Simulation summary

When the (0001) surface of FeNi2Ir2 [R-3m] is calculated with DFT-r2SCAN, the surface formation energy is 2.08 J m-2.
We ran DFT-PBEsol on beta-V2N and found that its shear elastic modulus is 157 GPa and its tensile modulus is 399 GPa.